- Sc9Bi5O5 in C2/m: r²SCAN+rVV10 magnetic moment per atom 0.00 μB per atom
- Sc₃AsP₂ in P3̄m1: DFT-r2SCAN Sc–P nearest-neighbor distance 2.66 Å, Sc–As nearest-neighbor distance 2.72 Å
- Cd3AlGa2Bi3Te3 in Cc: r²SCAN+D4 volume per atom 33.2 Å³ per atom
- C18H48Si4Sn in R3: r²SCAN+rVV10 shifted to the HSE06 gap n(0) 1.68, high-frequency dielectric constant 2.82, index of refraction n for 589 nm light 1.71, long-wavelength refractive-index anisotropy 0.003, Δn at 589 nm 0.004, Vd 32
- interface of KTaO₃ with LaAl₀.₅In₀.₅O₃, coherently strained to (001)-oriented SrTiO₃: a dielectric-dependent hybrid+SOC (remark: this method failed a lab check: barrier for electrons) band offset CBM(LaAl₀.₅In₀.₅O₃) − CBM(KTaO₃) 2.595 eV
- MgBa₂O₃ in C2/c, electrons as charge carriers: r²SCAN+SOC (PF/τ)_max (300 K) 11 ×10¹⁰ W/(m K² s), (PF/τ)_max (600 K) 26 ×10¹⁰ W/(m K² s), (PF/τ)_max (900 K) 40 ×10¹⁰ W/(m K² s)
- ZrCu5 on Si(111): r²SCAN with HSE06 band edges (remark: this method failed its lab check) ΦBn 0.37 eV, ΦBp 0.74 eV
- (100) La₃PbI₃ surface in I4₁32, terminated by LaI over PbLaI: r²SCAN+rVV10 γ_surf 0.48 J/m^2
- InAsO4 in P21/c: DFT-r2SCAN enthalpy of formation -1.54 eV per atom; vs experimental value: InAsO4 (phase not stated): formation enthalpy -233.8 kcal/mol, or -1.69 eV/atom (298 K)
- chalcopyrite GaCuSe₂ in I4̄2d: SCAN calculated bandgap energy 0.44 eV; vs experimental value: band gap 1.68 eV (chalcopyrite, 300 K)
- C₅H₈BrIN₂OS in P1̄: r²SCAN+rVV10 11 component of the elastic stiffness tensor in Voigt notation 20.5 GPa, 12 component of the elastic stiffness tensor in Voigt notation 9.1 GPa, 13 component of the elastic stiffness tensor in Voigt notation 6.6 GPa, 22 component of the elastic stiffness tensor in Voigt notation 29.9 GPa, 23 component of the elastic stiffness tensor in Voigt notation 15.6 GPa, 33 component of the elastic stiffness tensor in Voigt notation 18.3 GPa
- ordered Rb₂S₀.₅Te₀.₅ in R3̄m: DFT-PBEsol lowest Γ-point phonon frequency excluding acoustic modes (imaginary reported as negative) 39.65 cm-1, direction-averaged optical dielectric constant 3.433, orientationally averaged refractive index in the long-wavelength limit 1.853
- InPd₂Mg₃ in P4/mmm: DFT-PBEsol lowest Γ-point phonon frequency excluding acoustic modes (imaginary reported as negative) 63.42 cm-1, phonon-induced electrical resistivity parallel to the basal plane at 300 K 6.137 uOhm cm, e-ph resistivity at 300 K (I ∥ c) 6.318 uOhm cm, λ 0.253, electron MFP at 300 K 20.55 nm
- claudetite II (As₂O₃): r²SCAN+rVV10 enthalpy of formation -1.29 eV per atom; vs experimental value: formation enthalpy -664 kJ/mol (monoclinic, 298.15 K)
- SnInCu₂S₄ in I4̄2m: DFT-r2SCAN principal EFG component Vzz at the Cu site -0.48 ×10²¹ V/m², Cu quadrupolar asymmetry parameter ηQ 0.00, magnitude of e²qQ/h at the Cu site 2.56 MHz, highest-frequency Cu NQR line 1.28 MHz, principal EFG component Vzz at the In site -2.95 ×10²¹ V/m², In quadrupolar asymmetry parameter ηQ 0.00
- β-MgAgSb in P4/nmm: r²SCAN+SOC (remark: The undoped crystal's own electrons and holes change the coefficient by 10 μV/K or more up to 10²¹ per cm³ at 300 K, up to 10²¹ at 600 K and up to 10²¹ at 900 K, and the second set's often at heavier doping and lower temperature too. Those values hang on the overlap, and on giving electrons and holes the same relaxation time. r2SCAN can close a real gap. HSE06 gives these bands no gap) a-axis Seebeck coefficient αa (undoped, T = 300 K) 11 μV K⁻¹, a-axis Seebeck coefficient αa (undoped, T = 600 K) 20 μV K⁻¹, a-axis Seebeck coefficient αa (undoped, T = 900 K) 25 μV K⁻¹, undoped c-axis Seebeck coefficient at 300 K -2 μV K⁻¹, undoped c-axis Seebeck coefficient at 600 K -6 μV K⁻¹, undoped c-axis Seebeck coefficient at 900 K -11 μV K⁻¹
- Ga₄Pt₄La₃ in Immm: DFT-r2SCAN reflectance dip wavelength 480 nm, reflectivity at the bottom of the spectral dip 45 %
- Sc3HfNi8 in R3m: DFT-r2SCAN minimum Ni–Ni interatomic distance 2.41 Å, Hf–Ni nearest-neighbor distance 2.81 Å, Sc–Ni nearest-neighbor distance 2.81 Å
- Pt₃Pd₂Ca in P6/mmm: DFT-r2SCAN CIELAB lightness L* 84, a* 1, CIELAB b* 2, C* (CIELAB color) 2
- Pr₂H₄S in R3̄m: DFT-HSE06 (remark: 4f levels left out) calculated direct band gap 2.21 eV
- Pb₄CdS₄Se in R3m: TPSS effective mass of electrons 0.17 m₀
- AlZrHf in P6₃/mmc: DFT-r2SCAN free-carrier plasma frequency 4.03 eV, root mean square (RMS) electron velocity on the Fermi surface 3.86 ×10⁵ m/s, interconnect figure of merit ρλ 12.1 ×10⁻¹⁶ Ω m², plasma frequency along the direction where it is lowest 3.50 eV, highest plasma frequency ωp in any direction 4.92 eV, ρ × λ (best axis) 8.75 ×10⁻¹⁶ Ω m²
- Ti2IrPd in P4/mmm: DFT-r2SCAN magnitude of the Ti spin magnetic moment with spin-orbit coupling 0.40 μB
- NiAl in C2/m, +1.5% (001) biaxial strain: DFT-PBEsol calculated bandgap energy 0.00 eV; vs experimental value: unstrained NiAl (CsCl structure, Pm-3m): band gap 0 eV (metallic, no gap)
- AlFeY in Imma: DFT-r2SCAN free-carrier plasma frequency 2.58 eV, root mean square (RMS) electron velocity on the Fermi surface 2.93 ×10⁵ m/s, interconnect figure of merit ρλ 23.8 ×10⁻¹⁶ Ω m², plasma frequency along the direction where it is lowest 2.35 eV, highest plasma frequency ωp in any direction 2.85 eV, ρ × λ (best axis) 20.3 ×10⁻¹⁶ Ω m²
- SnInNi₆ in P6̄m2: DFT-PBEsol mean density of states in a window of roughly ±0.4 eV centred on EF 1.109 states/eV per atom
- TiCl4 in P21/c: optB88-vdW a-axis lattice constant 9.583 Å, lattice constant b 6.423 Å, unit cell dimension c 9.596 Å, angle β between lattice vectors a and c 102.07 deg
- SnGaZn₄ in F4̄3m: DFT-r2SCAN unscreened free-electron (Drude) plasma energy 10.33 eV, lowest bulk plasmon energy 12.79 eV, −Re(ε)/Im(ε) at a wavelength of 633 nm 2.7, opaque-surface solar absorptance α_sol 9 %, T_vis of a 10 nm film 11 %, ⟨ε2^inter⟩ (800–2500 nm) 73
- ScTmO₂Te in P2₁/m: DFT-r2SCAN (remark: 4f levels left out) energy above the hull (EAH) 0.0 meV per atom, mass per unit volume 6.82 g/cm³, spin-orbit-corrected formation energy per atom -3.189 eV per atom
- CuBr₂·4H₂O in P2₁/c: r²SCAN+rVV10 me* at 23° from [101] 31 m₀, electron effective mass me* along the b direction 33 m₀
- LaRu4Sb12 in Im-3, (100) surface, ending in LaSb4 over 4 Sb and, on the other side, ending in 4 Sb over 4 Ru: DFT-r2SCAN mean surface energy γ 0.93 J/m^2, average tensile surface stress (τ11 + τ22)/2 0.2 N/m
- NiPd₂IrSi₄ in Pm: r²SCAN+rVV10 mean density of states in a window of roughly ±0.4 eV centred on EF 0.232 states/eV per atom